NbBiBa₂O₆ in R-3, #148 by r2SCANh => clamped-ion dielectric permittivity ε(∞) 5.18, lowest optical phonon frequency at Γ 22 cm^-1, maximum zone-center phonon frequency with LO-TO splitting 769 cm^-1